First-principles data

We ran DFT (LDA) on sodium hydrosulfide (NaSH) [Pbcm] and found that its cell volume V is 184.1 Å³ and its number of formula units Z is 4.
When In$_{3}$Ga$_{2}$P$_{2}$As$_{3}$ [R3m] is calculated with PET-MAD-S 1.6 (machine-learned potential), the cell volume V (hexagonal axes) is 752.0 Å³ and the number of atoms in the cell is 30.
When Y$_{2}$ZnTiO$_{6}$ [R$\bar{3}$] is calculated with MS-B86bl, the cell volume V (hexagonal axes, 30 atoms) is 360.1 Å³ and the volume per atom is 12.00 Å³.
We ran r2SCAN+SOC on TaAu3 [Fm-3m] and found that its cell volume V (Z = 4) is 274.8 Å³.
When Na$_{22}$Ge$_{8}$Se$_{7}$ [P$\bar{3}$] is calculated with DFT (r2SCAN), the cell volume V (37 atoms) is 969.8 Å³.
We ran DFT-PBE on La$_{3}$Al$_{4}$B$_{12}$ [I4/mmm] and found that its cell volume V is 493.6 Å³, its number of formula units Z is 2 and its volume per atom is 12.99 Å³.
We ran DFT-PBEsol on zinc orthostannate (Zn$_{2}$SnO$_{4}$) [I$\bar{4}$2d] and found that its cell volume V is 349.2 Å³ and its number of atoms in the cell is 28.
When Fe2Ga8AlIn [I4/m] is calculated with PET-OMat-S (machine-learned potential), the cell volume V is 406.7 Å³ and the number of formula units Z is 2.
When rock-salt holmium arsenide is calculated with DFT-PBEsol (remark: not the ground state), the cell volume V is 187.7 Å³, the number of formula units Z is 4 and the volume per atom is 23.46 Å³.
We ran DFT (r2SCAN) on NaK$_{2}$Br$_{3}$ [I4/mmm] and found that its cell volume V is 397.4 Å³ and its number of atoms in the cell is 12.
We ran MS0 on InGaSc$_{2}$N$_{4}$ [R3m] and found that its cell volume V (hexagonal axes) is 339.5 Å³ and its number of atoms in the cell is 24.
We ran r2SCAN+D3(BJ) on VW$_{3}$ [Immm] and found that its cell volume V (Z = 2) is 120.3 Å³ and its volume per atom is 15.04 Å³.
When YNi$_{4}$ZnSn$_{2}$ [R$\bar{3}$m] is calculated with DFT (r2SCAN), the cell volume V (hexagonal axes, 24 atoms) is 380.4 Å³ and the volume per atom is 15.85 Å³.
We ran r2SCAN+U on Mg$_{7}$PdMo$_{16}$O$_{32}$ [I$\bar{4}$2m] and found that its cell volume V is 1366 Å³, its number of formula units Z is 2 and its volume per atom is 12.20 Å³.
When Sc$_{5}$Ir$_{4}$Au [P4/mmm] is calculated with DFT (r2SCAN), the cell volume V is 171.4 Å³ and the number of formula units Z is 1.
We ran DFT-PBE on fcc gold and found that its cell volume V is 72.92 Å³ and its number of atoms in the cell is 4.
We ran DFT (r2SCAN) on K2PbCuCl6 [Fm-3m] and found that its cell volume V (40 atoms) is 1100 Å³.
When TiSnPtS$_{6}$ [P$\bar{3}$1c] is calculated with SCAN+rVV10, the cell volume V (18 atoms) is 378.4 Å³.
We ran PET-OMAD-S (machine-learned potential) on KBaSeCl [P4/mmm] and found that its cell volume V is 134.0 Å³, its number of atoms in the cell is 4 and its volume per atom is 33.50 Å³.
We ran DFT-PBEsol on TaTi3 [I4/mmm] and found that its cell volume V is 135.4 Å³, its number of formula units Z is 2 and its volume per atom is 16.93 Å³.
We ran DFT-PBEsol on Sn$_{2}$GePb [Pmm2] and found that its cell volume V is 132.0 Å³ and its number of formula units Z is 1.
When TaMo$_{2}$ [Fd$\bar{3}$m] is calculated with DFT (LDA), the cell volume V is 392.9 Å³ and the number of atoms in the cell is 24.
When Nb2Mo3Se10 [Cm] is calculated with r2SCAN+rVV10, the cell volume V (30 atoms) is 633.8 Å³ and the volume per atom is 21.13 Å³.
We ran DFT-PBE on K$_{2}$Zn$_{3}$P$_{2}$Br$_{2}$ [Ima2] and found that its cell volume V is 1032 Å³ and its number of atoms in the cell is 36.
When In6GaP7 [R3m] is calculated with GFN1-xTB (tight binding), the cell volume V (hexagonal axes, 42 atoms) is 1087 Å³ and the volume per atom is 25.89 Å³.
When GaSb$_{3}$Se$_{3}$Te$_{3}$ [P3m1] is calculated with PBE+D3(BJ), the cell volume V (Z = 1) is 289.6 Å³.
We ran DFT (r2SCAN) on SrSbO$_{3}$ [R3] and found that its cell volume V (hexagonal axes) is 463.3 Å³, its number of atoms in the cell is 30 and its volume per atom is 15.44 Å³.
When Fe$_{2}$Co$_{3}$Ga [Cmmm] is calculated with DFT-PBEsol, the cell volume V is 135.7 Å³ and the number of formula units Z is 2.
We ran BEEF-vdW on InGaS$_{3}$ [R3m] and found that its cell volume V (hexagonal axes, 15 atoms) is 336.9 Å³.
When Ruddlesden–Popper Sr$_{3}$Ti$_{2}$O$_{7}$ is calculated with DFT (r2SCAN), the cell volume V is 309.8 Å³, the number of formula units Z is 2 and the volume per atom is 12.91 Å³.
We ran MACE-MPA-0 (machine-learned potential) on SiGeS$_{4}$ [I$\bar{4}$] and found that its cell volume V is 291.4 Å³ and its number of atoms in the cell is 12.
We ran DFT-PBE on GaY$_{2}$BN$_{4}$ [Cm] and found that its cell volume V (Z = 2) is 262.5 Å³.